First-principles data

## orthorhombic IrPdGe$_2$ in Pmc2$_1$
r2SCAN results
shear modulus μ: 78.1 GPa
elastic modulus: 202 GPa
Poisson's ratio σ: 0.29
crystal density: 11.6 g/cm^3
bulk modulus B: 160 GPa
universal anisotropy factor A$_U$: 0.29

## rhombohedral Ca$_2$Zn$_{16}$Al in R3m
r2SCAN results
shear modulus μ: 52.4 GPa
elastic modulus: 129 GPa
Poisson's ratio σ: 0.23
crystal density: 6.35 g/cm^3
bulk modulus B: 80.2 GPa
universal anisotropy factor A$_U$: 0.05

## tetragonal TaPd$_5$Al$_2$ in I4/mmm
r2SCAN results
shear modulus μ: 74.6 GPa
elastic modulus: 199 GPa
Poisson's ratio σ: 0.33
crystal density: 10.8 g/cm^3
bulk modulus B: 197 GPa
universal anisotropy factor A$_U$: 1.0

## trigonal BaSrAg$_2$P$_2$ in P$\bar{3}$m1
r²SCAN+rVV10 results
shear modulus μ: 39.7 GPa
elastic modulus: 98.1 GPa
Poisson's ratio σ: 0.23
crystal density: 5.73 g/cm^3
bulk modulus B: 59.4 GPa
universal anisotropy factor A$_U$: 0.28

## tetragonal WPt$_4$ in I4/m
r2SCAN results
shear modulus μ: 114 GPa
elastic modulus: 304 GPa
Poisson's ratio σ: 0.33
crystal density: 21 g/cm^3
bulk modulus B: 297 GPa
universal anisotropy factor A$_U$: 0.55

## tetragonal CaPd$_4$Au$_8$ in I4/mmm
r2SCAN results
shear modulus μ: 32.4 GPa
elastic modulus: 89.5 GPa
Poisson's ratio σ: 0.38
crystal density: 14.4 g/cm^3
bulk modulus B: 125 GPa
universal anisotropy factor A$_U$: 1.3

## orthorhombic Gd$_3$ONTe$_2$ in Pnma
r2SCAN results
shear modulus μ: 30.6 GPa
elastic modulus: 79.1 GPa
Poisson's ratio σ: 0.29
crystal density: 7.47 g/cm^3
bulk modulus B: 63.3 GPa
universal anisotropy factor A$_U$: 0.37

## rhombohedral Nb$_{15}$Al$_3$Sn$_2$ in R$\bar{3}$
r2SCAN results
shear modulus μ: 30 GPa
elastic modulus: 85 GPa